Calculated properties

1. SrCa2PbTe3Se in Pm: r2SCAN50+SOC (remark: doubtful: it includes the strain energy of another functional's geometry) ΔE_mix vs. P2/m SrCa2PbTe4 and P2/m SrCa2PbSe4 20.43 meV atom⁻¹